Calculated properties

crystal & space group & functional & result \\
\hline
MnScF₇ & P2₁, monoclinic & r2SCAN+U shifted to the HSE06 gap & refractive index at long wavelengths 1.65; electronic permittivity 2.72; refractive index at 589 nm 1.68; birefringence at long wavelengths 0.066; birefringence at 589 nm 0.072; Abbe number 36 \\
RbLu(SO₄)₂ & P2/c, monoclinic & r2SCAN shifted to the HSE06 gap & refractive index at long wavelengths 1.63; electronic permittivity 2.66; refractive index at 589 nm 1.64; birefringence at long wavelengths 0.042; birefringence at 589 nm 0.044; Abbe number 78 \\
Cu₃TiO₄ & P2/m, monoclinic & r2SCAN+U shifted to the HSE06 gap & refractive index at long wavelengths 2.55; electronic permittivity 6.52; refractive index at 589 nm 2.97; birefringence at long wavelengths 0.259; birefringence at 589 nm 0.455; onset of direct absorption at 1 per μm 2.16 eV \\
MgNiTiO(PO₄)₂ & Pnma, orthorhombic & r2SCAN+U shifted to the HSE06 gap & refractive index at long wavelengths 1.78; electronic permittivity 3.17; refractive index at 589 nm 1.81; birefringence at long wavelengths 0.043; birefringence at 589 nm 0.049; Abbe number 35 \\
ordered SrTe₀.₅Se₀.₅ & P4/mmm, tetragonal & r2SCAN+rVV10 shifted to the HSE06 gap & refractive index at long wavelengths 2.26; electronic permittivity 5.10; refractive index at 589 nm 2.40; birefringence at long wavelengths 0.006; birefringence at 589 nm 0.011; onset of direct absorption at 1 per μm 3.33 eV \\
CuFeBr₂Cl₂ & C2, monoclinic & r2SCAN+U+rVV10 shifted to the HSE06 gap & refractive index at long wavelengths 2.20; electronic permittivity 4.85; refractive index at 589 nm 3.50; birefringence at long wavelengths 0.182; birefringence at 589 nm 1.414; onset of direct absorption at 1 per μm 2.11 eV \\
KRhTeO₆ & P312, trigonal & r2SCAN shifted to the HSE06 gap & refractive index at long wavelengths 2.21; electronic permittivity 4.86; refractive index at 589 nm 2.13; birefringence at long wavelengths 0.364; birefringence at 589 nm 0.911; onset of direct absorption at 1 per μm 1.76 eV \\
MgHg₂S₃ & Imm2, orthorhombic & r2SCAN+rVV10 shifted to the HSE06 gap & refractive index at long wavelengths 2.49; electronic permittivity 6.19; refractive index at 589 nm 2.72; birefringence at long wavelengths 0.032; birefringence at 589 nm 0.038; onset of direct absorption at 1 per μm 1.60 eV \\
RbS₂ & I4̄2d, tetragonal & r2SCAN+rVV10 shifted to the HSE06 gap & refractive index at long wavelengths 1.93; electronic permittivity 3.72; refractive index at 589 nm 2.01; birefringence at long wavelengths 0.186; birefringence at 589 nm 0.227; Abbe number 14 \\
Cs₃CePm₂S₆ & C2/m, monoclinic & r2SCAN+rVV10 shifted to the HSE06 gap & refractive index at long wavelengths 2.02; electronic permittivity 4.07; refractive index at 589 nm 2.07; birefringence at long wavelengths 0.061; birefringence at 589 nm 0.072; Abbe number 25 \\
C₂₀H₁₂Cd₃N₂O₁₂ & P1̄, triclinic & r2SCAN+rVV10 shifted to the HSE06 gap & refractive index at long wavelengths 1.85; electronic permittivity 3.41; refractive index at 589 nm 1.90; birefringence at long wavelengths 0.358; birefringence at 589 nm 0.408; Abbe number 20 \\
BaMnSi3O9 & P-6c2 & r2SCAN+U shifted to the HSE06 gap & refractive index at long wavelengths 1.78; electronic permittivity 3.17; refractive index at 589 nm 1.82; birefringence at long wavelengths 0.020; birefringence at 589 nm 0.027; Abbe number 28 \\
NaAsBr₄ & C2/c, monoclinic & r2SCAN+rVV10 shifted to the HSE06 gap & refractive index at long wavelengths 2.17; electronic permittivity 4.71; refractive index at 589 nm 2.30; birefringence at long wavelengths 0.143; birefringence at 589 nm 0.197; Abbe number 11 \\
ordered Rb₀.₅K₀.₅PuCl₄ & P2/m, monoclinic & r2SCAN+rVV10 shifted to the HSE06 gap & refractive index at long wavelengths 1.62; electronic permittivity 2.63; refractive index at 589 nm 1.64; birefringence at long wavelengths 0.071; birefringence at 589 nm 0.076; Abbe number 50 \\
NaBiMgS₃ & P2₁/m, monoclinic & r2SCAN shifted to the HSE06 gap & refractive index at long wavelengths 2.76; electronic permittivity 7.61; refractive index at 589 nm 3.05; birefringence at long wavelengths 0.192; birefringence at 589 nm 0.263; onset of direct absorption at 1 per μm 2.65 eV \\
Ga₈O₅(BO₄)(BO₃)₃ & Cm, monoclinic & r2SCAN shifted to the HSE06 gap & refractive index at long wavelengths 1.68; electronic permittivity 2.84; refractive index at 589 nm 1.70; birefringence at long wavelengths 0.042; birefringence at 589 nm 0.043; Abbe number 62 \\